DFT results

MoPt2Al (P4/mmm) by EAM (force field) => volume 15.4 Å³/atom
TiTa3N4 (Pm-3m) by DFT (r2SCAN) => volume 10.4 Å³/atom
Be2TeSe (P-4m2) by DFT (r2SCAN) => volume 19.9 Å³/atom
Ca6PdBi2 (P-62m) by DFT (PBEsol) => volume 30.2 Å³/atom